{"compound": "monoclinic ordered FeCu2Al2.5In1.5", "space_group": "C2", "method": "GGA-PBEsol", "volume [Å3/atom]": 15}
{"compound": "Ta3N5", "space_group": "Cmcm", "method": "HSE12s", "calculated smallest direct gap [eV]": 2.515}
{"compound": "tetragonal U(P2S6)2", "space_group": "I41/a", "method": "r2SCAN+rVV10", "Vzz at the P nucleus [×10²¹ V/m²]": -3.34, "EFG asymmetry parameter η at the P site": 0.60}
{"compound": "orthorhombic Zr2Cu2Ga", "space_group": "Immm", "method": "r²SCAN", "DOS at the Fermi level [per eV per atom]": 0.75}
{"compound": "Ge–In0.4375Ga0.5625As0.125P0.875 heterointerface (substrate: Ge(110))", "method": "HSE06 + SOC", "remark": "this method failed a lab check: barrier for electrons", "conduction band offset (second layer relative to the first layer) [eV]": 0.178}
{"compound": "tetragonal TaNi6Sn", "space_group": "P4/mmm", "method": "r²SCAN", "phonon-limited basal-plane resistivity at room temperature [μΩ cm]": 34.84, "phonon-induced electrical resistivity in the c direction at room temperature [μΩ cm]": 46.62, "electron-phonon coupling strength λ": 0.215, "electron mean free path (EMFP) at room temperature [nm]": 7.180}
{"compound": "tetragonal V4GaSn", "space_group": "P4/mmm", "method": "r²SCAN", "average partial charge on vanadium by Bader partitioning [e]": 0.37, "average partial charge on gallium by Bader partitioning [e]": -0.74, "average partial charge on tin by Bader partitioning [e]": -0.72}
{"compound": "4H-SiC", "space_group": "P63mc", "system": "nearest-neighbor Vac_Si–F_i pair", "method": "HSE", "remark": "v_Si–F_i can rearrange into a lower defect; shallow levels aren't counted", "lowest stable net charge [e]": -3}
{"compound": "monoclinic GeP", "space_group": "C2/m", "system": "p-type conduction", "method": "HSE06 + SOC", "thermoelectric power (TEP) at 900 K with doping of 1e+18 per cubic centimetre [uV/K]": 578, "thermoelectric power (TEP) at 900 K with doping of 1e+19 per cubic centimetre [uV/K]": 402, "thermoelectric power (TEP) at 900 K with doping of 1e+20 per cubic centimetre [uV/K]": 209, "thermoelectric power (TEP) at 900 K with doping of 1e+21 per cubic centimetre [uV/K]": 54}
{"compound": "monoclinic InTeS", "space_group": "P21/c", "system": "electron carriers", "method": "HSE06 + SOC", "peak τ-scaled power factor σS²/τ at room temperature under the constraint abs(S) ≥ 100 μV K⁻¹ [×10¹⁰ W/(m K² s)]": 5.0}
{"compound": "Mn2TeSe2", "space_group": "Immm", "method": "r²SCAN", "selenium 4p occupation number per atom": 4.7, "mean energy of the filled selenium 4p states measured from the Fermi level [eV]": -3.15}
{"compound": "P-3m1 Sb2Te(0001) on Pnma Ni2Si(101)", "method": "r2SCAN+rVV10", "separation work [J/m2]": 1.46, "minimum atom–atom distance between film and substrate [Å]": 2.45, "work function difference (film minus the substrate) [eV]": -0.79}